DFT results

Task: estimate the revPBE0 result for neutral Va_O (next to 2 Sb and 1 Sc) in O4 Sb1 Sc1 (space group #14) (calculated in a cell of 24 atoms).
Answer: calculated maximum bandgap in the neighbourhood of the Fermi energy 3.354 eV and calculated gap between the highest occupied and lowest unoccupied levels 3.354 eV

Q: What does LDA give for P substituting for Sb in GaAl5As5Sb (space group P3m1) (1 in 4)?
A: The calculated maximum bandgap in the neighbourhood of the Fermi energy is 0.431 eV and the calculated gap between the highest occupied and lowest unoccupied levels is 0.431 eV.

Task: estimate the vdW-DF2 result for a neutral Se-on-S antisite (site 3 of 6) in Pt2S3Se (space group P3m1) (36-atom cell).
Answer: calculated maximum bandgap in the neighbourhood of the Fermi energy 0.314 eV and calculated gap between the highest occupied and lowest unoccupied levels 0.314 eV

In the lab, undoped Nb2O5 (U3O8 type) shows a band gap of 3.3 eV.
Q: What does r2SCAN+rVV10 give for Al_Nb in B-Nb2O5 (1 in every 8 substituted) (remark: doubtful)?
A: The calculated maximum bandgap in the neighbourhood of the Fermi energy is 1.398 eV.

Task: estimate the AK13 result for As_P (site 1 of 2) in Al2 P4 Sr3 (space group #15) (1 in every 16 substituted).
Answer: calculated maximum bandgap in the neighbourhood of the Fermi energy 2.612 eV and calculated gap between the highest occupied and lowest unoccupied levels 2.612 eV

In experiments on undoped CaTiO3 (perovskite, Pnma), the band gap is 3.5 eV (approximate).
Task: estimate the r2SCAN+rVV10 result for Sc substituting for Ca in orthorhombic CaTiO3 (space group Pnma) (1 in 8).
Answer: calculated maximum bandgap in the neighbourhood of the Fermi energy 2.981 eV and calculated gap between the highest occupied and lowest unoccupied levels 0.000 eV

Task: estimate the LAK result for Cl_F in F6 Ge1 Tl2 (space group #225) (1 in every 24 substituted).
Answer: calculated maximum bandgap in the neighbourhood of the Fermi energy 4.885 eV and calculated gap between the highest occupied and lowest unoccupied levels 4.885 eV

Q: What does MVS give for neutral Va_N (next to 1 Ga, 4 Sc and 1 Y) in Ga1 N8 Sc5 Y2 (space group #21) (calculated in a cell of 32 atoms)?
A: The calculated maximum bandgap in the neighbourhood of the Fermi energy is 0.551 eV and the calculated gap between the highest occupied and lowest unoccupied levels is 0.000 eV.

Task: estimate the DSH result for CsO4Br (space group I41/amd).
Answer: calculated maximum bandgap in the neighbourhood of the Fermi energy 9.408 eV and calculated gap between the highest occupied and lowest unoccupied levels 9.408 eV

When undoped In1 S1 (orthorhombic, Pnnm) is measured, the band gap is 1.9 eV.
Q: What does HSE06 give for Hf_In in In1 S1 (space group #58) (1 in every 16 substituted) (remark: doubtful: it relaxed to a cell whose proportions differ from the given one's by over 8%)?
A: The calculated maximum bandgap in the neighbourhood of the Fermi energy is 1.398 eV and the calculated gap between the highest occupied and lowest unoccupied levels is 0.000 eV.

Task: estimate the r2SCAN result for Al1 F4 Tl1 (space group #15).
Answer: calculated maximum bandgap in the neighbourhood of the Fermi energy 4.926 eV and calculated gap between the highest occupied and lowest unoccupied levels 4.926 eV

Q: What does HSE06 give for Cl1 I3 In4 (space group #65)?
A: The calculated maximum bandgap in the neighbourhood of the Fermi energy is 1.704 eV and the calculated gap between the highest occupied and lowest unoccupied levels is 1.704 eV.